{"formula": "Zr-Cu glass (30 at.% Cu, balance Zr)", "xc": "DFT-r2SCAN", "remark": "a learned potential made the glass; this method failed its lab check", "total thermal conductivity κ_tot at T = 300 K [W m⁻¹ K⁻¹]": 5.23, "κ_el(300 K) [W m⁻¹ K⁻¹]": 4.62, "phononic thermal conductivity k_ph at 300 K [W m⁻¹ K⁻¹]": 0.61}
{"formula": "Ni0.63Ti0.21P0.16 glass", "xc": "DFT-r2SCAN", "remark": "a learned potential made the glass; this method failed its lab check", "total thermal conductivity κ_tot at T = 300 K [W m⁻¹ K⁻¹]": 4.74, "κ_el(300 K) [W m⁻¹ K⁻¹]": 3.93, "phononic thermal conductivity k_ph at 300 K [W m⁻¹ K⁻¹]": 0.81}